First-principles data

When Mg4Cd2Te5Se (P1) is calculated with DFT-r2SCAN, the volume of the conventional unit cell (Z = 1) is 396.1 Å³. When zirconium titanium nitride (ZrTiN₂) (P-6m2, no. 187) is calculated with DFT-PBEsol, the unit cell volume is 42.28 Å³ and the number of formula units Z is 1. When tantalum niobium nitride (Ta₇NbN₆) (C2/m, no. 12) is calculated with DFT-r2SCAN, the conventional cell volume is 329.5 Å³ and the number of formula units Z is 2. We ran r²SCAN+D3(BJ) on TaTiMoS6 (P3m1) and found that its cell volume V is 168.2 Å³, its number of atoms in the cell is 9 and its volume per atom is 18.69 Å³. When CSi₃ (Pmmn, no. 59) is calculated with SCAN+rVV10, the unit-cell volume (8 atoms) is 117.6 Å³. When zinc(II) chloride (I-42d, no. 122) is calculated with PBE+D3(BJ), the unit cell volume is 293.9 Å³ and the number of formula units Z is 4. We ran DFT-PBEsol on MgZn₃Se₂Te₂ (Pm, no. 6) and found that its unit-cell volume is 209.1 Å³ and its number of formula units Z is 1. We ran r²SCAN+rVV10 on Y₅SiTe₅ (C2/m, no. 12) and found that its conventional cell volume is 673.2 Å³ and its number of formula units Z is 2. When HfMn3Ga8 (P3m1) is calculated with MACE-MPA-0 (machine-learned potential), the volume of the unit cell (12 atoms) is 197.5 Å³. When strontium iridium copper silicide (Sr₂Ir₂CuSi₃) (Amm2, no. 38) is calculated with DFT-r2SCAN, the unit cell volume is 314.2 Å³ and the number of atoms in the cell is 16. We ran GFN1-xTB (tight binding) on SnGe (R-3m) and found that its conventional cell volume (hexagonal axes) is 343.8 Å³ and its number of formula units Z is 6. When manganese gold aluminum carbide (Mn₆AuAlC₂) (P4/mmm, no. 123) is calculated with DFT-PBE, the volume of the conventional unit cell is 116.2 Å³, the number of atoms in the cell is 10 and the volume per atom is 11.62 Å³.